Calculated properties

According to r2SCAN+SOC, monoclinic C$_{13}$H$_{13}$ClO$_5$ in C2, no. 5 has a magnitude of the valence-band spin splitting of 0.00 meV and a SOC-induced conduction-band spin splitting of 0.00 meV.
At the r2SCAN+SOC level, G-lanthanum disilicate shows a magnitude of the valence-band spin splitting of 0.00 meV, a VB spin-splitting coefficient α of 0.00 eV Å, a SOC-induced conduction-band spin splitting of 0.00 meV and a spin-splitting coefficient α for conduction electrons of 0.00 eV Å.
According to r2SCAN+SOC, Rb2TeF6 in I4/m has a magnitude of the valence-band spin splitting of 0.00 meV, a VB spin-splitting coefficient α of 0.00 eV Å, a SOC-induced conduction-band spin splitting of 0.00 meV and a spin-splitting coefficient α for conduction electrons of 0.00 eV Å.
At the r2SCAN+SOC level, tetragonal Cs$_2$CaNb$_2$O$_7$ in I4/mmm, no. 139 shows a magnitude of the valence-band spin splitting of 0.00 meV, a VB spin-splitting coefficient α of 0.00 eV Å, a SOC-induced conduction-band spin splitting of 0.00 meV and a spin-splitting coefficient α for conduction electrons of 0.00 eV Å.
At the r2SCAN+SOC level, monoclinic TaVCo$_2$Ge$_2$ in Pm, no. 6 shows a magnitude of the valence-band spin splitting of 0.00 meV and a SOC-induced conduction-band spin splitting of 0.00 meV.
At the r2SCAN+SOC level, monoclinic RbTlGeOSe$_2$ in C2/m, no. 12 shows a magnitude of the valence-band spin splitting of 0.00 meV, a VB spin-splitting coefficient α of 0.00 eV Å, a SOC-induced conduction-band spin splitting of 0.00 meV and a spin-splitting coefficient α for conduction electrons of 0.00 eV Å.
According to r2SCAN+SOC, monoclinic C$_{18}$H$_{38}$N$_4$O$_7$ in C2, no. 5 has a magnitude of the valence-band spin splitting of 0.00 meV and a SOC-induced conduction-band spin splitting of 0.00 meV.
According to r2SCAN+SOC, LaGeS3 in P21/c has a magnitude of the valence-band spin splitting of 0.00 meV, a VB spin-splitting coefficient α of 0.00 eV Å, a SOC-induced conduction-band spin splitting of 0.00 meV and a spin-splitting coefficient α for conduction electrons of 0.00 eV Å.